Q: What does HSE06 with spin–orbit coupling give for holes in beta-HfMo2O8?
A: The Seebeck coefficient (1e+18 cm⁻³ doping, 600 K) is 808 uV/K, the Seebeck coefficient (1e+19 cm⁻³ doping, 600 K) is 609 uV/K, the Seebeck coefficient (1e+20 cm⁻³ doping, 600 K) is 411 uV/K and the Seebeck coefficient (1e+21 cm⁻³ doping, 600 K) is 216 uV/K.

Task: estimate the HSE06 with spin–orbit coupling result for holes in rutile O2Sn.
Answer: Seebeck coefficient (1e+18 cm⁻³ doping, 600 K) 641 uV/K, Seebeck coefficient (1e+19 cm⁻³ doping, 600 K) 443 uV/K, Seebeck coefficient (1e+20 cm⁻³ doping, 600 K) 252 uV/K and Seebeck coefficient (1e+21 cm⁻³ doping, 600 K) 103 uV/K

Task: estimate the r²SCAN with spin–orbit coupling result for electron transport in As2O8SrTi (space group C2/m, #12).
Answer: Seebeck coefficient (1e+18 cm⁻³ doping, 600 K) -672 uV/K, Seebeck coefficient (1e+19 cm⁻³ doping, 600 K) -474 uV/K, Seebeck coefficient (1e+20 cm⁻³ doping, 600 K) -276 uV/K and Seebeck coefficient (1e+21 cm⁻³ doping, 600 K) -94 uV/K

Task: estimate the r²SCAN with spin–orbit coupling result for electrons in TbCl2F (space group C2/c).
Answer: Seebeck coefficient (1e+18 cm⁻³ doping, 600 K) -752 uV/K, Seebeck coefficient (1e+19 cm⁻³ doping, 600 K) -554 uV/K, Seebeck coefficient (1e+20 cm⁻³ doping, 600 K) -356 uV/K and Seebeck coefficient (1e+21 cm⁻³ doping, 600 K) -168 uV/K

Q: What does r²SCAN with spin–orbit coupling give for holes in Ag2CdO4 (space group I4_1/amd, #141) (remark: The undoped crystal's own electrons and holes change the coefficient by 10 μV/K or more up to 10¹⁸ per cm³ at 600 K and up to 10²⁰ at 900 K, and the second set's often at heavier doping and lower temperature too. Those values, of which some even have their sign reversed, hang on the gap, and on giving electrons and holes the same relaxation time. r2SCAN usually makes a gap too narrow. HSE06 gives these bands a gap of 1.99 eV)?
A: The Seebeck coefficient (1e+18 cm⁻³ doping, 600 K) is 591 uV/K, the Seebeck coefficient (1e+19 cm⁻³ doping, 600 K) is 629 uV/K, the Seebeck coefficient (1e+20 cm⁻³ doping, 600 K) is 434 uV/K and the Seebeck coefficient (1e+21 cm⁻³ doping, 600 K) is 238 uV/K.

Q: What does r²SCAN with spin–orbit coupling give for holes in KS2Tb (space group R-3m, #166)?
A: The Seebeck coefficient (1e+18 cm⁻³ doping, 600 K) is 634 uV/K, the Seebeck coefficient (1e+19 cm⁻³ doping, 600 K) is 437 uV/K, the Seebeck coefficient (1e+20 cm⁻³ doping, 600 K) is 252 uV/K and the Seebeck coefficient (1e+21 cm⁻³ doping, 600 K) is 107 uV/K.

Q: What does HSE06 with spin–orbit coupling give for holes in ordered Hf0.25Zr0.75O2 (space group I-42m, #121)?
A: The Seebeck coefficient (1e+18 cm⁻³ doping, 600 K) is 856 uV/K, the Seebeck coefficient (1e+19 cm⁻³ doping, 600 K) is 658 uV/K, the Seebeck coefficient (1e+20 cm⁻³ doping, 600 K) is 460 uV/K and the Seebeck coefficient (1e+21 cm⁻³ doping, 600 K) is 265 uV/K.

Q: What does r²SCAN with spin–orbit coupling give for holes in LaIrGe3 (space group I4mm) (remark: The undoped crystal's own electrons and holes change the coefficient by 10 μV/K or more up to 10²¹ per cm³ at 300 K, up to 10²¹ at 600 K and up to 10²¹ at 900 K, and the second set's often at heavier doping and lower temperature too. Those values hang on the overlap, and on giving electrons and holes the same relaxation time. HSE06 gives these bands no gap)?
A: The Seebeck coefficient (1e+18 cm⁻³ doping, 600 K) is 4 uV/K, the Seebeck coefficient (1e+19 cm⁻³ doping, 600 K) is 4 uV/K, the Seebeck coefficient (1e+20 cm⁻³ doping, 600 K) is 4 uV/K and the Seebeck coefficient (1e+21 cm⁻³ doping, 600 K) is 4 uV/K.